{"compound": "Rh5ScY4", "space_group": "P4/mmm, No. 123", "method": "r2SCAN meta-GGA", "electrons per atom (filled shells, Y 4d)": 2.0, "band centre from the Fermi level (filled shells, Y 4d) [eV]": -2.59, "electrons per atom (filled shells, Sc 3d)": 1.7, "band centre from the Fermi level (filled shells, Sc 3d) [eV]": -2.54, "electrons per atom (filled shells, Rh 4d)": 8.4, "band centre from the Fermi level (filled shells, Rh 4d) [eV]": -2.55}
{"compound": "Np3U2O10", "space_group": "P-1, No. 2", "method": "r2SCAN+U", "mean electron mass [m_e]": 5.60}
{"compound": "Cu3NiZr8", "space_group": "P4/mmm, No. 123", "method": "r2SCAN meta-GGA", "energy of formation [eV/atom]": -0.16}
{"compound": "CsNiPdF5", "space_group": "Imma", "method": "r2SCAN+U shifted to the HSE06 gap", "refractive index at long wavelengths": 1.64, "electronic permittivity": 2.69, "refractive index at 589 nm": 1.66, "birefringence at long wavelengths": 0.048, "birefringence at 589 nm": 0.056, "Abbe number": 34}